Simulation summary

| Crystal | Symmetry | Method | Cell volume (hexagonal axes, 12 atoms) [Å³] |
|---|---|---|---|
| CuScS₂ | R3̄m, no. 166 | r2SCAN | 260.9 |